DFT results

Mn11Pd21 (P4/mmm, No. 123)
functional: DFT (r2SCAN)
volume of the conventional unit cell: 474.9 Å³
number of atoms in the cell: 32

InTa3Se2 (P4/mmm)
functional: DFT-PBEsol
volume of the unit cell (6 atoms): 117.1 Å³
volume per atom: 19.52 Å³

Ca2Ti2O5 (P4/mmm)
functional: PBEsol+U
cell volume: 110.6 Å³
number of atoms in the cell: 9
volume per atom: 12.28 Å³

antifluorite dirhodium phosphide
functional: DFT (LDA)
unit-cell volume (12 atoms): 163.2 Å³

TiCu2Ga (Fm-3m, No. 225)
functional: r2SCAN-L
conventional cell volume: 214.3 Å³
number of atoms in the cell: 16

CaLaGaO4 (Pnma, No. 62)
functional: DFT (r2SCAN)
cell volume V (28 atoms): 432.9 Å³
volume per atom: 15.46 Å³

Ba2ZnIn4Al3 (P-4m2, No. 115)
functional: DFT (r2SCAN)
cell volume V: 263.6 Å³
number of formula units Z: 1

AgIn2SbTe2 (I-4m2, No. 119)
functional: rVV10
volume of the unit cell (12 atoms): 430.3 Å³